First-principles data

When HoRb<sub>2</sub>TbTe<sub>4</sub> (P2/m) is calculated with r2SCAN+rVV10 shifted to the HSE06 gap (remark: 4f levels left out), the theoretical energy difference ΔE (absorption onset minus band gap) is 0.92 eV, the threshold energy for direct absorption of 10 per micrometer is 2.92 eV, the direct absorption coefficient at 589 nm is 0.0090 per μm and the limiting efficiency of a 0.5-micrometre-thick solar cell based on the direct absorption spectrum is 4.5 %. When Cs2AuTaS4 (Fddd) is calculated with r2SCAN+rVV10, the theoretical E<sub>g</sub> (direct) is 2.70 eV and the theoretical band gap including spin-orbit coupling is 2.47 eV.